Calculated properties

According to r²SCAN+U, trigonal ZrFe₂Ba₃O₉ (space group P3̄m1) has an elastic tensor component C11 of 281 GPa, an elastic tensor component C12 of 88.8 GPa, an elastic tensor component C13 of 79.1 GPa, an elastic tensor component C33 of 292 GPa, an elastic tensor component C44 of 81.0 GPa and an elastic tensor component C14 of 16.3 GPa.

At the r²SCAN+rVV10 level, trigonal Bi₂Ge₂S₅ (space group P3̄m1) shows an atomic volume of 23.2 Å³/atom.